At the r²SCAN+rVV10 level, HfFe4Al8 (space group I4/mmm, No. 139) (under 5 GPa) shows a DOS within ~0.4 eV of E_F of 0.413 states/eV per atom, a DOS spin polarization near E_F of -23.91 % and a largest atomic spin magnetic moment of 1.735 μ_B.

At the DFT (PBEsol) level, Fe7Ni9 (space group I4/mmm) (remark: not the ground state; doubtful: it relaxed to a cell whose proportions differ from the given one's by over 8%) shows a DOS within ~0.4 eV of E_F of 1.405 states/eV per atom, a DOS spin polarization near E_F of -16.62 % and a largest atomic spin magnetic moment of 2.469 μ_B.

According to r²SCAN+rVV10, a neutral La vacancy (VLa) in CaMg5La2 (space group C2/m, No. 12) (32-atom simulation cell) has a DOS within ~0.4 eV of E_F of 0.789 states/eV per atom.

At the r²SCAN+SOC level, a neutral Pd vacancy (VPd) (site 3 of 5) in La3ScPd12 (space group P4/mmm, No. 123) (32-atom simulation cell) shows a DOS within ~0.4 eV of E_F of 0.324 states/eV per atom.

According to r²SCAN+D3(BJ), a neutral Zn vacancy (VZn) (8-fold site) in BaMg6Zn4 (space group P-6m2, No. 187) (33-atom simulation cell) has a DOS within ~0.4 eV of E_F of 0.410 states/eV per atom.

At the DFT-LDA level, ordered Ni2Si0.5Ge0.5 (space group Pmn2_1, No. 31) shows a DOS within ~0.4 eV of E_F of 0.425 states/eV per atom.

According to DFT (PBEsol), Cu3AsTe4 (space group Pmn2_1, No. 31) (biaxially strained by +1.5% in the (001) plane) has a DOS within ~0.4 eV of E_F of 0.458 states/eV per atom, an E_strained − E_unstrained of 3.616 meV/atom and an avg. in-plane stress (+ = tension) of 1.556 GPa.

At the SOGGA level, Zn2Al (space group Cmcm, No. 63) shows a DOS within ~0.4 eV of E_F of 0.299 states/eV per atom.

At the r2SCAN meta-GGA level, a La dopant on a Ca site (LaCa) in Sr2CaTaO6 (space group P2_1/c, No. 14) (substituted fraction x = 1/4) shows a DOS within ~0.4 eV of E_F of 0.881 states/eV per atom.

According to HSE06 hybrid DFT, an Al dopant on a Pt site (AlPt) in CaPtGe (space group Imm2, No. 44) (substituted fraction x = 1/8) has a DOS within ~0.4 eV of E_F of 0.232 states/eV per atom.

At the r2SCAN meta-GGA level, ZnInGa (space group P-1, No. 2) shows a DOS within ~0.4 eV of E_F of 0.318 states/eV per atom.

According to DFT (PBEsol), SrMn2N3 (space group Cmcm) (-2.25% biaxial strain in the (010) plane, other dimensions held) has a DOS within ~0.4 eV of E_F of 0.613 states/eV per atom, an E_strained − E_unstrained of 11.76 meV/atom and an avg. in-plane stress (+ = tension) of -5.532 GPa.

According to r²SCAN+SOC, CaLaAgSi3 (space group Fmmm, No. 69) has a DOS within ~0.4 eV of E_F of 0.348 states/eV per atom.

According to MVS, a neutral Y vacancy (VY) in YRh4Si2 (space group P4_2/mnm, No. 136) (28-atom simulation cell) has a DOS within ~0.4 eV of E_F of 0.725 states/eV per atom.

At the vdW-DF3-opt2 level, As substituting for Sn (site 1 of 4) in Sn2Si3 (space group Cm) (1 in 12) shows a DOS within ~0.4 eV of E_F of 0.200 states/eV per atom.

According to r2SCAN meta-GGA, Sc2Al3SiGe (space group P-1, No. 2) has a DOS within ~0.4 eV of E_F of 0.288 states/eV per atom.

At the HSE12s level, a neutral Sb vacancy in SrScSb (space group I4/mmm) (30-atom cell) shows a DOS within ~0.4 eV of E_F of 0.906 states/eV per atom.

According to DFT-LDA, a neutral Bi vacancy (VBi) in Sr5Si2Bi (space group I4/mcm, No. 140) (32-atom simulation cell) has a DOS within ~0.4 eV of E_F of 0.430 states/eV per atom.

According to rVV10, 3R-niobium(IV) sulfide has a DOS within ~0.4 eV of E_F of 0.733 states/eV per atom, a G_H of 24.95 GPa, a Young's modulus E in the Hill approximation of 64.44 GPa, a second-order elastic constant C11 of 166.0 GPa, a second-order elastic constant C12 of 62.85 GPa and a second-order elastic constant C13 of 12.04 GPa.

At the r2SCAN meta-GGA level, a Pb dopant on a Bi site (PbBi) (7-fold site) in La3HfBi5 (space group P6_3/mcm, No. 193) (dopant: Pb, 10%) shows a DOS within ~0.4 eV of E_F of 0.358 states/eV per atom.

According to HSE06 hybrid DFT, a Cd dopant on a Zn site (CdZn) in Sc4AuZnGa2 (space group R-3m, No. 166) (substituted fraction x = 1/4) has a DOS within ~0.4 eV of E_F of 0.446 states/eV per atom.

According to DFT-LDA, CaMgRh2C2 (space group Fmmm, No. 69) (using the CaMgRh2N2 cell parameters) has a DOS within ~0.4 eV of E_F of 0.424 states/eV per atom.

According to DFT (PBEsol), Ti3TaMo8 (space group Immm) has a DOS within ~0.4 eV of E_F of 0.754 states/eV per atom.

At the DFT (PBEsol) level, KRbEu2O4 (space group P2/m, No. 10) (superlattice with 1/1 periodicity) shows a DOS within ~0.4 eV of E_F of 1.084 states/eV per atom, a DOS spin polarization near E_F of 100 % and a largest atomic spin magnetic moment of 6.065 μ_B.